Computed values

La₅Sb₂Te in P4/mmm by DFT-r2SCAN => volume 33.7 Å³ per atom
K₂RbOCl in P4/mbm by DFT-HSE06 => volume 28.5 Å³ per atom
Ir2Cd3 in P-3m1 by BEEF-vdW => volume 20.4 Å³ per atom
Ir₂LaBaGe₆ in Amm2 by MACE-MPA-0 (machine-learned potential) => volume 21.0 Å³ per atom